With the Bethe-Salpeter equation (on r2SCAN's bands), we obtain for UOCl₄ (#87) a total oscillator strength of the first bright exciton of 0.14 per nm³, a height of the lowest singlet exciton above the lowest triplet of 4.9 meV, a best-polarised oscillator strength of the first bright exciton of 0.2 per nm³, a binding energy of the lowest singlet exciton by the Bethe-Salpeter equation of 1.840 eV and a height of the first bright exciton above the lowest singlet of 643 meV.

With the Bethe-Salpeter equation (on r2SCAN's bands), we obtain for NbRbOBr₄ (#5) a total oscillator strength of the first bright exciton of 0.48 per nm³, a height of the lowest singlet exciton above the lowest triplet of 467.0 meV, a best-polarised oscillator strength of the first bright exciton of 1.4 per nm³, a binding energy of the lowest singlet exciton by the Bethe-Salpeter equation of 1.153 eV and a height of the first bright exciton above the lowest singlet of 40 meV.